Q: What does r2SCANh give for NbCu3Po4 (No. 215)?
A: The magnetic moment is 0.00 μB/formula unit.

Task: estimate the r²SCAN result for Sc2Zr2N3 (No. 12).
Answer: net magnetic moment per formula unit 0.00 μB

Task: estimate the r²SCAN result for Sc3Hf4TaN8 (R-3m).
Answer: net moment per formula unit 0.00 μB

Q: What does r²SCAN give for Ni4Mn3Cu (Fmm2) (remark: another spin order may be lower)?
A: The total magnetic moment per formula unit is 13.92 μB.

Task: estimate the PBEsol result for copper dioxide (No. 227).
Answer: magnetic moment per formula unit 0.00 μB

Q: What does r²SCAN give for CsTaN2 (No. 122)?
A: The total magnetic moment is 0.00 μB/formula unit.

Q: What does SCAN give for Magnéli phase tetravanadium heptoxide?
A: The magnetic moment is 6.00 μB/formula unit.

Q: What does r2SCAN+rVV10 give for Cs3C8 (No. 166)?
A: The magnetic moment per formula unit is 0.00 μB.

Q: What does r²SCAN give for Co4Pd3Ni (No. 71) (remark: another spin order may be lower)?
A: The magnetic moment is 9.41 μB per formula unit.

Q: What does HSE06 give for PdTi3O7 (No. 11)?
A: The magnetic moment is 0.00 μB per formula unit.

Task: estimate the r2SCAN+rVV10 result for Ba4Te3 (No. 220).
Answer: magnetic moment per formula unit 1.94 μB

Q: What does HSE06 give for Sr2CaCoS6 (P21/c) (remark: another spin order may be lower)?
A: The net magnetic moment is 1.0 μB per formula unit.

Q: What does r²SCAN give for WFeAl2Si2 (No. 51)?
A: The net moment per formula unit is 0.00 μB.

Task: estimate the r²SCAN result for CsCu4P2 (No. 65).
Answer: net moment per formula unit 0.00 μB

Q: What does BEEF-vdW give for Co2Pt2Ni3 (No. 8) (remark: another spin order may be lower)?
A: The magnetic moment is 6.34 μB per formula unit.

Q: What does r2SCAN+rVV10 give for Ni3Bi2Se2 (R-3m)?
A: The magnetic moment per formula unit is 0.00 μB.

Q: What does r²SCAN give for Cu2BeSnTe4 (No. 121)?
A: The net moment is 0.00 μB per formula unit.

Task: estimate the r2SCAN+U+rVV10 result for Rb2KNiBr6 (No. 14).
Answer: net moment per formula unit 1.0 μB

Q: What does r2SCAN+rVV10 give for ZnGa2Se4 (P21/m)?
A: The magnetic moment per formula unit is 0.00 μB.

Q: What does r²SCAN give for ZrTaOs (No. 74)?
A: The magnetic moment is 0.00 μB/formula unit.

Task: estimate the r²SCAN result for NaReF6 (No. 132) (remark: the magnetic order is undecided).
Answer: magnetic moment 0.00 μB/formula unit

Task: estimate the r²SCAN result for Rb2LiGaF6 (No. 166).
Answer: total spin moment per formula unit 0.00 μB

Task: estimate the r2SCAN+rVV10 result for BaCaO2 (No. 62).
Answer: magnetic moment per formula unit 0.00 μB

Q: What does r²SCAN give for BaAg6Mg2Ge4O12 (No. 12)?
A: The total spin moment is 0.00 μB per formula unit.

Q: What does r²SCAN give for MgZn2Sb2 (P-3m1)?
A: The total magnetic moment is 0.00 μB/formula unit.

Q: What does optB86b-vdW give for Ba5Sb2Te4 (No. 166)?
A: The total magnetic moment is 0.00 μB per formula unit.

Q: What does r²SCAN give for Mg2SnGeP4 (No. 82)?
A: The magnetic moment is 0.00 μB/formula unit.

Q: What does r²SCAN give for RuRh (No. 221) (remark: another spin order may be lower)?
A: The net moment per formula unit is 2.24 μB.

Task: estimate the r2SCAN+rVV10 result for HfGeTe3 (No. 62).
Answer: net moment 0.00 μB per formula unit

Task: estimate the revTPSS result for VFe (P21/m) (remark: not the ground state).
Answer: net magnetic moment 1.32 μB/formula unit

Task: estimate the HSE06 result for K3CeSb2S8 (P21/c) (remark: another spin order may be lower).
Answer: total magnetic moment per formula unit 1.00 μB

Q: What does HSE06+D3(BJ) give for C4H12F2CuN20 (No. 104) (remark: another spin order may be lower)?
A: The total spin moment is 1.00 μB per formula unit.